Calculated properties

Q: What does PET-MAD-S 1.6 (machine-learned potential) give for SrGeCl in R-3m, #166?
A: The VRH shear modulus G is 13.57 GPa, the VRH-averaged elastic modulus E is 33.74 GPa, the C11 is 58.79 GPa, the C12 is 22.55 GPa, the C13 is 12.59 GPa and the C33 is 19.36 GPa.

Task: estimate the r2SCAN+rVV10 with HSE06 band edges result for potassium tantalate (110) on thulium nitride (100) (remark: 4f levels left out).
Answer: Ev(KTaO3) - Ev(TmN) -3.36 eV and Ec(KTaO3) - Ec(TmN) -0.86 eV

Q: What does r2SCAN give for LiO3 in Imm2, #44?
A: The splitting between the top valence band and the next same-spin band is 0.64 eV.

Q: What does M08-HX give for In3Al3PAs5 in P3m1, #156?
A: The calculated band gap is 3.88 eV.

Task: estimate the r2SCAN result for Pd12SiBi3 in P4/mmm, #123.
Answer: calculated fundamental gap including spin–orbit effects 0.00 eV

Q: What does r2SCAN shifted to the HSE06 gap give for Na2AgSrF8 in P-1, #2?
A: The calculated energy difference ΔE (absorption onset minus band gap) is 0.55 eV, the direct-transition absorption onset at α = 10 × 10⁴ cm⁻¹ is 2.33 eV, the direct optical absorption coefficient α at λ = 589 nm is 2.1 per μm and the theoretical maximum power conversion efficiency of a 0.5 μm thick solar cell from direct absorption is 19.9 %.

Q: What does r2SCAN give for ScRuPdIn in F-43m?
A: The ε″ (interband, 3 eV) is 15 and the ε″ (interband, 5 eV) is 8.4.

Task: estimate the r2SCAN+rVV10 result for Cs3LaCe2Te6 in C2/m, #12.
Answer: magnitude of the spin contribution to the cerium magnetic moment in the presence of SOC 1.04 μB